First-principles data

Crystal  Space group  System  Functional  Remark  Result
TaGe (110)  P2<sub>1</sub>3  -  r2SCAN  -  work function 4.70 eV
HfTi<sub>2</sub>Ta<sub>3</sub>  P3m1  -  r2SCAN  -  ρ 12.14 g/cm3; formation energy ΔE<sub>cp</sub> relative to the most competing phases 117 meV atom⁻¹; cohesive energy E<sub>c</sub> 6.50 eV atom⁻¹; total DOS at the Fermi energy 1.32 per eV per atom
SrMgBiF  P4/nmm  at 600 K  r2SCAN+rVV10  -  κ<sub>L</sub>,a 1.6 W/m·K; κ<sub>ph</sub> ∥ b 1.6 W/m·K; κ<sub>L</sub>,c 0.99 W/m·K
ZnAl2Te2Se2  C2  -  r2SCAN+rVV10  -  zinc electric field gradient (V<sub>zz</sub>) -1.18 ×10²¹ V/m²; η<sub>Q</sub>(Zn) 0.31; size of the Zn NMR quadrupolar coupling C<sub>Q</sub> 3.47 MHz; highest pure quadrupole resonance frequency of zinc 1.02 MHz; tellurium electric field gradient (V<sub>zz</sub>) -23.6 ×10²¹ V/m²; η<sub>Q</sub>(Te) 0.37
LaPdScSe3  P21/m  -  r2SCAN + spin-orbit coupling  The undoped crystal's own electrons and holes change the coefficient by 10 μV/K or more up to 10²⁰ per cm³ at 300 K, up to 10²⁰ at 600 K and up to 10²⁰ at 900 K, and the second set's often at heavier doping and lower temperature too. Those values, of which some even have their sign reversed, hang on the overlap, and on giving electrons and holes the same relaxation time. r2SCAN can close a real gap. HSE06 gives these bands a gap of 0.21 eV  S (undoped, 300 K) -19 μV/K; S (undoped, 600 K) -33 μV/K; S (undoped, 900 K) -49 μV/K
ScRhAl  P-62m  -  r2SCAN  -  density of states at the Fermi level 0.60 per eV per atom
Mg<sub>4</sub>AuSn<sub>3</sub>  P4/mmm  -  r2SCAN  -  atomic volume 22.0 Å3/atom
Ca<sub>3</sub>Y<sub>5</sub>S<sub>8</sub>  R-3m  -  r2SCAN  -  plasma frequency ω<sub>p</sub> 4.38 eV; root-mean-square Fermi velocity 6.76 ×10⁵ m/s; bulk resistivity × electron mean free path 18.5 ×10⁻¹⁶ Ω m²; lowest Drude plasma frequency 4.05 eV; maximum plasma frequency 4.53 eV; ρ<sub>0λ</sub> along the best axis 17.3 ×10⁻¹⁶ Ω m²
BaCu2SnSeS3  P1  -  r2SCAN+rVV10  -  average atomic basin volume of barium from Bader analysis 26.7 Å3; average atomic basin volume of copper from Bader analysis 16.9 Å3; average atomic basin volume of tin from Bader analysis 18.2 Å3; average atomic basin volume of selenium from Bader analysis 32.4 Å3; average atomic basin volume of sulfur from Bader analysis 27.6 Å3
SrPdBi<sub>3</sub>  Pmn2<sub>1</sub>  -  r2SCAN+rVV10  -  optical absorption per unit volume of a small spherical particle in water between 400 and 700 nm 17 μm²/μm³; optical absorption per unit volume of a small spherical particle in water between 700 and 1350 nm 6.2 μm²/μm³
hexagonal Hf (0001) on top of rhombohedral KLaS<sub>2</sub> (0001)  -  -  r2SCAN+rVV10  -  minimum distance across the interface d<sub>min</sub> 3.69 Å; interface dipole (ID) 1.84 eV
GdZnPO  R-3m  -  r2SCAN shifted to the HSE06 gap  -  calculated excess of the optical onset over the energy gap 0.58 eV; energy at which direct absorption first reaches 10 per micrometre 3.19 eV; α at 589 nm (direct transitions only) 0.063 per μm; photovoltaic efficiency limit of a 0.5 μm film from direct optical transitions 10.7 %
Y<sub>2</sub>ScCu<sub>4</sub>Ge<sub>2</sub>Si<sub>2</sub>  Immm  -  r2SCAN  -  Y 4d contribution to N(E<sub>F</sub>) in states per eV per Y atom 0.25; Sc 3d contribution to N(E<sub>F</sub>) in states per eV per Sc atom 0.35; Cu 3d contribution to N(E<sub>F</sub>) in states per eV per Cu atom 0.074; Ge 4s contribution to N(E<sub>F</sub>) in states per eV per Ge atom 0.005; Ge 4p contribution to N(E<sub>F</sub>) in states per eV per Ge atom 0.088; Si 3p contribution to N(E<sub>F</sub>) in states per eV per Si atom 0.22
La3Pt8Sn  R3m  -  r2SCAN  -  real permittivity ε′ at 633 nm 7.7; absorptive part ε<sub>2</sub> of the complex permittivity for 633 nm light 26
Ba<sub>2</sub>GaSe<sub>4</sub>  P2<sub>1</sub>/c  -  r2SCAN+rVV10  -  E_above_hull 0.0 meV atom⁻¹; cohesive energy E<sub>c</sub> 4.30 eV atom⁻¹; ρ 5.16 g/cm3
alpha-quartz GeO<sub>2</sub>  P3<sub>1</sub>21  N<sub>O</sub>–N<sub>O</sub> pair  HSE06  shallow levels aren't counted  lowest charge at which the defect is stable -2 e
K<sub>3</sub>La<sub>2</sub>AcS<sub>6</sub>  C2/m  -  r2SCAN+rVV10  -  average atomic basin volume of potassium from Bader analysis 21.6 Å3; average atomic basin volume of lanthanum from Bader analysis 21.6 Å3; average atomic basin volume of actinium from Bader analysis 25.0 Å3; average atomic basin volume of sulfur from Bader analysis 36.6 Å3
CrGa  R-3m  -  r2SCAN  metallic, and in good metals electrons carry most of the heat  B/G ratio 1.53; longitudinal wave speed c<sub>L</sub> 4.96 km/s; transverse wave speed c<sub>T</sub> 2.93 km/s; Debye sound velocity v<sub>D</sub> 3.25 km/s; θ<sub>Debye</sub> 393 K; minimum lattice thermal conductivity κ<sub>min</sub> 1.0 W/m·K
NiCoTeO<sub>6</sub>  P4<sub>2</sub>nm  -  r2SCAN+U  -  second-order elastic constant C<sub>11</sub> 254 GPa; second-order elastic constant C<sub>12</sub> 160 GPa; second-order elastic constant C<sub>13</sub> 137 GPa; second-order elastic constant C<sub>33</sub> 407 GPa; second-order elastic constant C<sub>44</sub> 105 GPa; second-order elastic constant C<sub>66</sub> 181 GPa
VAlB4  Immm  -  r2SCAN  -  average atomic basin volume of vanadium from Bader analysis 8.6 Å3; average atomic basin volume of aluminum from Bader analysis 3.9 Å3; average atomic basin volume of boron from Bader analysis 9.1 Å3
Sr3TiAl2O9  P-3m1  +3% uniaxial strain along [0001]  r2SCAN  -  unit-cell parameter a 5.386 Å; length of lattice vector c 6.851 Å; ρ 4.908 g/cm3; mean NN distance 2.072 Å; shortest bond length from Sr to its first coordination sphere 2.693 Å; distance from Sr to its farthest first-shell neighbor 2.790 Å
matlockite-type CaHBr  -  -  r2SCAN and r2SCAN+rVV10  -  ε(0) 8.0
1T-HfTe<sub>2</sub>  -  -  r2SCAN+rVV10  -  root-mean-square displacement of Hf along one axis at 0 K 0.036 Å; root-mean-square displacement of Te along one axis at 0 K 0.037 Å
NbRuP  Pnma  -  r2SCAN  -  Nb 4d contribution to N(E<sub>F</sub>) in states per eV per Nb atom 0.36; Ru 4d contribution to N(E<sub>F</sub>) in states per eV per Ru atom 0.25; P 3p contribution to N(E<sub>F</sub>) in states per eV per P atom 0.033